DFT results

Task: estimate the r2SCAN meta-GGA result for Pd3CuH2 (P-4m2).
Answer: E_f -0.11 eV/atom

Task: estimate the r2SCAN+rVV10 result for TaVO5 (P21/m).
Answer: theoretical electronic band gap 1.85 eV

Q: What does a calculation of effective masses (r2SCAN on HSE06's structure, without spin-orbit coupling) give for Ca5Sb2O2 (I4/mmm)?
A: The avg. mh* is 0.61 m_e, the electron effective mass for density of states calculations is 0.28 m_e, the effective electron mass mn* in the direction of lowest mass is 0.10 m_e, the maximum directional electron effective mass is 0.56 m_e, the energy separation to the next conduction band at the CBM is 0.86 eV and the hole density-of-states effective mass is 1.91 m_e.

Q: What does PET-MAD-S 1.6 (machine-learned potential) give for WAlC2 (P3m1)?
A: The wavenumber of the lowest-lying optical phonon at the Brillouin zone centre (negative if imaginary) is 220.8 cm⁻¹.